At the r²SCAN+rVV10 shifted to the HSE06 gap level, tetragonal Cl7Cs2KSr2 (space group I4/mmm) shows an energy at which direct absorption first reaches 1 per micrometre of 6.26 eV, a calculated absorption onset relative to the band gap of 0.17 eV, an energy at which direct absorption first reaches 10 per micrometre of 7.28 eV, an optical absorption coefficient for vertical transitions at a wavelength of 589 nm of 0.00 per μm and a limiting efficiency of a 0.5-micrometre-thick solar cell based on the direct absorption spectrum of 0.0 %.